BaCdGe [P6₃/mmc, #194] was studied in DFT (r2SCAN), where its −Re(ε)/Im(ε) at a wavelength of 633 nm equals 0.08, its solar absorptivity of the opaque material equals 53 %, its VLT (10 nm film) equals 37 %, its spectral width of the indefinite-permittivity range equals 0.00 eV and its average imaginary part of the interband relative permittivity (800–2500 nm) equals 15.

SiAs₂Te₄ [R3̄m, #166] was studied in r2SCAN+rVV10, where its −Re(ε)/Im(ε) at a wavelength of 633 nm equals 0.17, its solar absorptivity of the opaque material equals 26 %, its VLT (10 nm film) equals 7 %, its spectral width of the indefinite-permittivity range equals 0.00 eV and its average imaginary part of the interband relative permittivity (800–2500 nm) equals 86.